Simulation summary

crystal & space group & case & functional & remark & result \\
\hline
PbY2O5 & Pbam & - & r2SCAN & - & distance to the next valence band 0.00 eV \\
CuSb$_2$S$_4$ & Fd$\bar{3}$m, no. 227 & - & r2SCAN & - & wavelength (dip in reflectance) 510 nm; reflectance (dip in reflectance) 37 % \\
YAgS$_2$ (yttrium silver sulfide) & P3m1, no. 156 & - & r2SCAN & - & electron Frohlich coupling 1.72; electron polaron binding 63 meV; electron polaron mass 1.4 m_e; mean longitudinal polar phonon 36 meV \\
sodium yttrium oxide (NaYO$_2$) & C2/c, no. 15 & - & r2SCAN & - & electron mass (at 7° from the normal to the ab plane) 0.74 m_e; electron mass (along b) 0.89 m_e; electron mass (at 7° from a) 0.92 m_e \\
Li4CrO5 & C2/c & - & r2SCAN shifted to the HSE06 gap & - & refractive index at 589 nm (along b) 2.31; refractive index at 589 nm (at 29° from c) 2.31; refractive index at 589 nm (at 21° from a) 2.72 \\
La$_2$Pd$_4$AuSi$_3$ (lanthanum palladium gold silicide) & P$\bar{4}$m2, no. 115 & - & r2SCAN & - & electrons per atom (filled shells, Au 5d) 9.6; band centre from the Fermi level (filled shells, Au 5d) -4.80 eV; electrons per atom (filled shells, Si 3p) 2.8; band centre from the Fermi level (filled shells, Si 3p) -3.15 eV \\
Ba$_4$SbI$_5$ & C2/m, no. 12 & - & HSEsol & - & calculated band gap 1.91 eV \\
CuPN$_2$ & I$\bar{4}$2d, no. 122 & - & full matrix elements in PBEsol, on HSE06's bands & - & electron mobility from full matrix elements 710 cm²/(V s) \\
TiTa$_2$C$_3$ (titanium tantalum carbide) & Immm, no. 71 & In at infinite dilution & r2SCAN & - & heat of solution of In 3.82 eV; heat of solution of In at saturation 3.82 eV; change of volume by one atom of In 6.1 Å³ \\
Ca-Mg-Au compound CaMg$_5$Au$_6$ & P2/m, no. 10 & - & r2SCAN & - & reflectance (450 nm) 85 %; reflectance (550 nm) 85 %; reflectance (633 nm) 86 %; reflectance (650 nm) 85 % \\
Cd$_2$Mn$_3$O$_8$ (cadmium manganese oxide) & C2/m, no. 12 & - & r2SCAN+U shifted to the HSE06 gap & - & refractive index at long wavelengths 2.35; electronic permittivity 5.50; refractive index at 589 nm 2.47; birefringence at long wavelengths 0.133; birefringence at 589 nm 0.165; Abbe number 14 \\
zirconium silicon telluride (ZrSiTe) & P4/nmm, no. 129 & - & r2SCAN+rVV10 & - & thermal expansion at 300 K (a) 7.5 ppm/K; thermal expansion at 300 K (b) 7.5 ppm/K; thermal expansion at 300 K (c) 24.0 ppm/K \\
Ba$_4$Cr$_2$TaS$_9$ (barium chromium tantalum sulfide) & P321, no. 150 & - & r2SCAN & - & volume 24.2 Å³/atom \\
CaYAl$_3$O$_7$ (calcium yttrium aluminum oxide) & P2$_1$, no. 4 & - & r2SCAN & - & largest longitudinal e 0.57 C/m²; size of hydrostatic d 1.2 pC/N; largest longitudinal g 75.0 mV m/N; largest thickness coupling k2 1.3 %; largest clamped film e31f 1.21 C/m² \\
Mg-Pd-Bi compound MgPd$_6$Bi & P4/mmm, no. 123 & - & r2SCAN & - & permittivity at 633 nm (ε1) -5.9; permittivity at 633 nm (ε2) 28 \\
NASICON-type silver zirconium phosphate & - & - & r2SCAN+rVV10 & - & magnetic moment 0.00 μB/atom \\
Bi$_{12}$MnO$_{20}$ (bismuth manganese oxide) & C2, no. 5 & - & r2SCAN+U & - & electron density of states mass 4.9 m_e; effective density of conduction states at 300 K 2.7e+20 per cm³; distance to the next conduction band of its spin 0.17 eV; distance to the conduction bottom of the other spin 0.62 eV; hole mass 22 m_e; hole density of states mass 6.2 m_e \\
Gd2S3-type yttrium(III) oxide & - & +0.8% (001) biaxial strain & PET-MAD-S 1.6 (machine-learned potential) & - & energy relative to the unstrained cell 1.460 meV/atom; mean in-plane stress, positive in tension 2.234 GPa \\
AgMg2InS4 & I-42m & neutral S vacancy, S-rich & r2SCAN & - & unrelaxed formation energy 3.96 eV; change of net moment 0.0 μB \\
BaMoPO6 & P312 & - & HSE06 & - & largest spin moment on one atom 0.852 μB \\
CsBrF$_2$ & R$\bar{3}$m, no. 166 & - & PBEsol & without LO-TO splitting & highest zone-center phonon 454 cm-1 \\
Hf$_4$MoN$_4$ (hafnium molybdenum nitride) & I4/m, no. 87 & - & r2SCAN & - & magnetic moment 0.00 μB/atom \\
FeCo7 & Fm-3m & - & r2SCAN & - & shear modulus 91.7 GPa; Young's modulus 240 GPa; Poisson ratio 0.31; density 8.87 g/cm³; hydrostatic bulk modulus 205 GPa; universal anisotropy index 2.2 \\
Ba-La-Ga compound BaLa$_5$Ga$_3$ & P2$_1$/c, no. 14 & - & r2SCAN & - & calculated band gap 0.00 eV \\
Al$_2$MoO$_6$ (aluminum molybdenum oxide) & P4$_2$/mnm, no. 136 & free holes & r2SCAN + spin-orbit coupling & The undoped crystal's own electrons and holes change the coefficient by 10 μV/K or more up to 10¹⁸ per cm³ at 900 K, and the second set's often at heavier doping and lower temperature too. Those values hang on the gap, and on giving electrons and holes the same relaxation time. r2SCAN usually makes a gap too narrow. HSE06 gives these bands a gap of 2.21 eV & highest power factor over relaxation time (300 K) 5.6 ×10¹⁰ W/(m K² s); highest power factor over relaxation time (600 K) 15 ×10¹⁰ W/(m K² s); highest power factor over relaxation time (900 K) 25 ×10¹⁰ W/(m K² s) \\
K$_2$ZnSiS$_4$ & I$\bar{4}$, no. 82 & - & r2SCAN & - & lowest optical phonon at the zone centre (negative if imaginary) 68.43 cm⁻¹; mean electronic relative permittivity 4.075; long-wavelength refractive index (mean over directions) 2.019; birefringence (extraordinary less ordinary index) -0.075 \\
C18H18Cl2N2O2 & P-1 & - & rVV10 & doubtful & hole mass (harmonic mean over directions) 3.470 m_e \\
Ti$_3$TaN$_4$ (titanium tantalum nitride) & Pm$\bar{3}$m, no. 221 & - & r2SCAN & - & vibrational free energy (50 K) 67 meV/atom; vibrational free energy (100 K) 66 meV/atom; vibrational free energy (200 K) 58 meV/atom; vibrational free energy (298 K) 42 meV/atom; vibrational free energy (600 K) -41 meV/atom; vibrational free energy (1000 K) -208 meV/atom \\
Nb-W-Mo compound NbW$_2$Mo$_5$ & I4/mmm, no. 139 & $\mathrm{Mo_{W}}^{0}$, vs. pure elements, 32 atoms/cell & PBEsol & - & formation energy 0.04 eV \\
ZrSnO$_4$ (zirconium tin oxide) & P2$_1$/c, no. 14 & - & r2SCAN & - & calculated band gap 3.33 eV \\
Zr$_6$SiAs$_2$ & P$\bar{6}$2m, no. 189 & - & r2SCAN & - & states at the Fermi level 0.28 per eV per atom \\
PbLa$_3$VO$_8$ (lead lanthanum vanadium oxide) & Cmcm, no. 63 & at T = 600 K & r2SCAN & - & frequency below which heat is carried in 100 nm grains (50%) 57 cm-1; frequency below which heat is carried in 100 nm grains (90%) 421 cm-1 \\